Computed values

SrGaSiH in P3m1, biaxially strained by -1% in the (0001) plane
functional: PBEsol
second-order elastic constant C44: 44.95 GPa
strain energy: 2.024 meV/atom
polycrystalline Poisson's ratio ν (Hill average): 0.190
longitudinal acoustic velocity (polycrystalline average): 5.283 km s⁻¹
transverse elastic wave velocity in the polycrystal: 3.267 km s⁻¹
Debye temperature Θ_D from the average sound velocity: 410.7 K

NiRh2Se4 in C2/m
functional: r2SCAN
total magnetic moment per atom: 0.00 μB per atom